{"formula": "tetragonal AlCuGa2Y", "sg": "I-4m2", "xc": "DFT (r2SCAN)", "width of the hyperbolic region [eV]": 0.07, "mean imaginary part of the interband dielectric function from 800 to 2500 nm": 32}
{"formula": "orthorhombic Pd2Pt5Sb", "sg": "Pbam", "xc": "DFT (r2SCAN)", "width of the hyperbolic region [eV]": 0.00, "mean imaginary part of the interband dielectric function from 800 to 2500 nm": 65}